[r2SCAN+rVV10] orthorhombic Cs3TlO2 (cesium thallium oxide) (space group Pmmn): distance to the convex hull = 0.0 meV atom⁻¹, E_coh = 2.92 eV/atom, crystallographic density Dx = 5.70 g/cm3, E_form (SOC) = -1.189 eV/atom
[r²SCAN] trigonal BiZrTaO6 (bismuth zirconium tantalum oxide) (space group P-31c): distance to the convex hull = 77 meV atom⁻¹, E_coh = 6.45 eV/atom, crystallographic density Dx = 7.71 g/cm3, E_form (SOC) = -2.726 eV/atom
[r²SCAN] monoclinic Sr3EuHf4O12 (strontium europium hafnium oxide) (space group Pm): distance to the convex hull = 1 meV atom⁻¹, E_coh = 7.00 eV/atom, crystallographic density Dx = 8.05 g/cm3, E_form (SOC) = -3.640 eV/atom
[r²SCAN] orthorhombic InGaF4 (indium gallium fluoride) (space group Cmcm): distance to the convex hull = 29 meV atom⁻¹, E_coh = 3.99 eV/atom, crystallographic density Dx = 4.57 g/cm3
[r2SCAN+rVV10] cubic Br6Cs2Si (space group Fm-3m): distance to the convex hull = 14 meV atom⁻¹, E_coh = 3.09 eV/atom, crystallographic density Dx = 4.36 g/cm3
[r2SCAN+rVV10] orthorhombic RbK6O2 (rubidium potassium oxide) (space group Ibam): distance to the convex hull = 51 meV atom⁻¹, E_coh = 2.10 eV/atom, crystallographic density Dx = 1.22 g/cm3
[r2SCAN+U] Mn3TiP6Te2O24 (space group R3): distance to the convex hull = 103 meV atom⁻¹, crystallographic density Dx = 3.54 g/cm3, E_form (SOC) = -2.221 eV/atom
[r²SCAN] monoclinic intermetallic BaSr4Pt (space group C2/c): distance to the convex hull = 18 meV atom⁻¹, E_coh = 2.87 eV/atom, crystallographic density Dx = 3.83 g/cm3, E_form (SOC) = -0.359 eV/atom